crystal  symmetry  case  functional  remark  result
SeSi2  Cmcm  H interstitial (H_i)  DFT-HSE06  further charges may be stable  (1+/1−) CTL above the VBM 0.39 eV; (1+/1−) CTL below the CBM 0.12 eV
Ba2F6OTi  Cc  H interstitial (H_i)  r2SCAN with HSE06 band edges  further charges may be stable  (1+/0) CTL above the VBM 4.00 eV; (1+/0) CTL below the CBM 1.86 eV
Cs2SO4  Pnma  O vacancy, site 4c at 0.44 0.25 0.59  DD-RSH-CAM  further charges may be stable; From another starting structure this defect rearranged the whole cell, so a lower form exists, its energies are upper limits, and its levels may be wrong  (2+/1+) CTL above the VBM 1.85 eV; (2+/1+) CTL below the CBM 8.07 eV; (1+/0) CTL above the VBM 4.10 eV; (1+/0) CTL below the CBM 5.82 eV
Al2SbAs  I-42d  interstitial Sb  DFT-HSE06  further charges may be stable  (3+/1+) CTL above the VBM 0.24 eV; (3+/1+) CTL below the CBM 1.59 eV
BeCdS2  I-42d  Al substitutional on Be (Al_Be)  r2SCAN with HSE06 band edges  -  (1+/0) CTL above the VBM 3.47 eV; (1+/0) CTL below the CBM 0.05 eV
Mg2N2Sr  P-3m1  C substitutional on N (C_N)  r2SCAN with HSE06 band edges  -  (3+/2+) CTL above the VBM 0.00 eV; (3+/2+) CTL below the CBM 2.91 eV; (0/1−) CTL above the VBM 1.47 eV; (0/1−) CTL below the CBM 1.44 eV
Al4Se7Sn  Pc  Al-on-Sn antisite defect (Al_Sn)  r2SCAN+rVV10 with HSE06 band edges  -  (1+/0) CTL above the VBM 1.76 eV; (1+/0) CTL below the CBM 1.45 eV; (0/1−) CTL above the VBM 2.14 eV; (0/1−) CTL below the CBM 1.07 eV
amorphous Nb0.2857O0.7143  -  C substitutional on O (C_O), mean of the individual site values  DFT-HSE06  this method failed its lab check; a learned potential made the glass  (0/2−) CTL above the VBM 3.78 eV; (0/2−) CTL below the CBM 0.54 eV; (1+/2−) CTL above the VBM 3.54 eV; (1+/2−) CTL below the CBM 0.78 eV